DFT results

When ScNpO₄ (scandium neptunium oxide) (Cmmm) is calculated with r2SCAN+U, the mean Bader charge (Sc) is 2.16 e, the mean Bader charge (Np) is 2.74 e and the mean Bader charge (O) is -1.22 e.
When Na₄GeSe₄·14H₂O (C2) is calculated with r2SCAN+rVV10, the mean Bader charge (Na) is 0.89 e, the mean Bader charge (Ge) is 1.09 e, the mean Bader charge (O) is -1.25 e, the mean Bader charge (H) is 0.59 e and the mean Bader charge (Se) is -0.92 e.
When Sc₅Sn₂As (scandium tin arsenide) (I4/mcm) is calculated with r²SCAN, the mean Bader charge (Sc) is 1.24 e, the mean Bader charge (Sn) is -1.92 e and the mean Bader charge (As) is -2.04 e.
When La₄Ga₂Si₅ (lanthanum gallium silicide) (P2/m) is calculated with r²SCAN, the mean Bader charge (La) is 1.40 e, the mean Bader charge (Ga) is -0.62 e and the mean Bader charge (Si) is -0.87 e.
We ran r²SCAN on U3ZrC4 (P2/c) and found that its mean Bader charge (U) is 1.85 e, its mean Bader charge (Zr) is 1.94 e and its mean Bader charge (C) is -1.87 e.
We ran r²SCAN on Ag₁₃(AsO₄)₃I₄ (P2₁/m) and found that its mean Bader charge (Ag) is 0.56 e, its mean Bader charge (As) is 2.76 e, its mean Bader charge (O) is -1.20 e and its mean Bader charge (I) is -0.28 e.
When Ag₅SiO₄ (Pnnm) is calculated with r²SCAN, the mean Bader charge (Ag) is 0.49 e, the mean Bader charge (Si) is 3.29 e and the mean Bader charge (O) is -1.43 e.
We ran r²SCAN on LaSF (lanthanum fluorosulfide) (P-6m2) and found that its mean Bader charge (La) is 2.11 e, its mean Bader charge (S) is -1.30 e and its mean Bader charge (F) is -0.81 e.
When K₃Ce₃MgSe₈ (potassium cerium magnesium selenide) (R-3m) is calculated with r2SCAN+rVV10, the mean Bader charge (K) is 0.81 e, the mean Bader charge (Ce) is 1.86 e, the mean Bader charge (Mg) is 1.69 e and the mean Bader charge (Se) is -1.21 e.
We ran r²SCAN on Zr5NiSn3 (P63/mcm) and found that its mean Bader charge (Zr) is 1.22 e, its mean Bader charge (Ni) is -1.40 e and its mean Bader charge (Sn) is -1.57 e.
When Pt₂GaSb (platinum gallium antimonide) (P-6m2) is calculated with r²SCAN, the mean Bader charge (Pt) is -0.79 e, the mean Bader charge (Ga) is 0.79 e and the mean Bader charge (Sb) is 0.79 e.
When K₂AgP (potassium silver phosphide) (Cmcm) is calculated with r2SCAN+rVV10, the mean Bader charge (K) is 0.75 e, the mean Bader charge (Ag) is -0.22 e and the mean Bader charge (P) is -1.27 e.
When the Sr-Ca-Pt-Zn compound SrCaPtZn (Amm2) is calculated with r²SCAN, the mean Bader charge (Sr) is 1.29 e, the mean Bader charge (Ca) is 1.34 e, the mean Bader charge (Pt) is -1.89 e and the mean Bader charge (Zn) is -0.74 e.
We ran r²SCAN on Ba3CeTh2N6 (C2/m) and found that its mean Bader charge (Ba) is 1.34 e, its mean Bader charge (Ce) is 2.00 e, its mean Bader charge (Th) is 2.35 e and its mean Bader charge (N) is -1.79 e.
When the Ca-Ni-Ga compound Ca₃Ni₃Ga₈ (Immm) is calculated with r²SCAN, the mean Bader charge (Ca) is 1.35 e, the mean Bader charge (Ni) is -0.51 e and the mean Bader charge (Ga) is -0.32 e.
When LaRh₂SnSb (lanthanum rhodium tin antimonide) (P4/nmm) is calculated with r²SCAN, the mean Bader charge (La) is 1.60 e, the mean Bader charge (Rh) is -0.90 e, the mean Bader charge (Sn) is 0.22 e and the mean Bader charge (Sb) is -0.01 e.
We ran r²SCAN on La₂(SeO₃)₃ (lanthanum selenite) (Pnma) and found that its mean Bader charge (La) is 2.30 e, its mean Bader charge (Se) is 2.05 e and its mean Bader charge (O) is -1.19 e.
When huntite-type cerium scandium borate is calculated with r2SCAN+U, the mean Bader charge (Ce) is 2.25 e, the mean Bader charge (Sc) is 2.18 e, the mean Bader charge (B) is 2.42 e and the mean Bader charge (O) is -1.54 e.
We ran r2SCAN+rVV10 on La3AgN (Pnma) and found that its mean Bader charge (La) is 1.25 e, its mean Bader charge (Ag) is -1.92 e and its mean Bader charge (N) is -1.84 e.
When hcp platinum (P6₃/mmc) is calculated with r²SCAN, the mean Bader charge (Pt) is 0.00 e.
We ran r²SCAN on the Sc-Zn-Ga-Al compound Sc₄ZnGaAl₂ (R-3m) and found that its mean Bader charge (Sc) is 1.34 e, its mean Bader charge (Zn) is -1.13 e, its mean Bader charge (Ga) is -1.50 e and its mean Bader charge (Al) is -1.37 e.
When GaAl₂CrS₆ (gallium aluminum chromium sulfide) (C2/c) is calculated with r²SCAN, the mean Bader charge (Ga) is 1.43 e, the mean Bader charge (Al) is 2.35 e, the mean Bader charge (Cr) is 1.44 e and the mean Bader charge (S) is -1.26 e.
When the Er-Co-Ga compound ErCoGa₅ (P4/mmm) is calculated with r²SCAN, the mean Bader charge (Er) is 1.40 e, the mean Bader charge (Co) is -0.57 e and the mean Bader charge (Ga) is -0.17 e.
When the Pt-Au-Ga compound Pt₃Au₂Ga₈ (Cmmm) is calculated with r²SCAN, the mean Bader charge (Pt) is -1.05 e, the mean Bader charge (Au) is -1.04 e and the mean Bader charge (Ga) is 0.65 e.